Calculated properties

Within DFT (r2SCAN), BaSrF4 [I41/amd] is found to have a unit-cell volume of 430.8 Å³ and a number of formula units Z of 4.
Within PBE+D3, trigonal In2AlN2As [P3m1, #156] is found to have a volume of the conventional unit cell (6 atoms) of 104.7 Å³.
tetragonal HgPbSe2 [P-4m2, #115] was studied in DFT (PBEsol), where its unit cell volume equals 135.1 Å³ and its number of atoms in the cell equals 4.
tetragonal Hf2TiSiO8 [I-4m2, #119] was studied in DFT (PBEsol), where its unit cell volume equals 275.5 Å³ and its number of atoms in the cell equals 24.
Within PET-OMat-S (machine-learned potential), tetragonal Ag2PbGeSe4 [I-4, #82] is found to have a conventional cell volume of 475.4 Å³, a number of formula units Z of 2 and a volume per atom of 29.71 Å³.
Within DFT (PBEsol), hexagonal CsBaCO3F [P-6m2, #187] is found to have a unit cell volume of 135.3 Å³, a number of atoms in the cell of 7 and a volume per atom of 19.33 Å³.
Within DFT-LDA, tetragonal SrCu2Si2 [I4/mmm, #139] is found to have a unit cell volume (Z = 2) of 164.3 Å³.
trigonal TaSi5C6 [P3m1, #156] was studied in GFN1-xTB (tight binding), where its volume of the conventional unit cell (12 atoms) equals 140.6 Å³.
Within DFT (r2SCAN), orthorhombic W7Tc5Zn2Si22 [Cmmm, #65] is found to have a unit cell volume (72 atoms) of 951.8 Å³.
rhombohedral Zr4NbN5 [R-3m, #166] was studied in MACE-MPA-0 (machine-learned potential), where its cell volume (hexagonal axes) equals 359.3 Å³ and its number of atoms in the cell equals 30.
tetragonal SrZrO3 [P4/mbm, #127] was studied in MACE-MPA-0 (machine-learned potential), where its volume of the conventional unit cell (10 atoms) equals 144.4 Å³.
Within DFT (r2SCAN), MoAs2P2 [C2/c] is found to have a volume of the conventional unit cell of 360.0 Å³, a number of formula units Z of 4 and a volume per atom of 18.00 Å³.
Within r2SCAN+rVV10, CsLi3S2 [C2/m] is found to have a unit cell volume of 516.0 Å³ and a number of formula units Z of 4.
trigonal ordered Cd0.5Zn0.5O [P3m1, #156] was studied in DFT (PBE), where its unit cell volume equals 58.54 Å³, its number of atoms in the cell equals 4 and its volume per atom equals 14.63 Å³.
Within DFT (r2SCAN), rhombohedral LuBi3O6 [R-3, #148] is found to have a cell volume V (hexagonal axes) of 1013 Å³, a number of atoms in the cell of 60 and a volume per atom of 16.89 Å³.
Within BLYP, Sc2RuCd2 [I4/mmm] (remark: doubtful: it relaxed to a cell whose proportions differ from the given one's by over 8%) is found to have a conventional cell volume of 214.0 Å³ and a number of formula units Z of 2.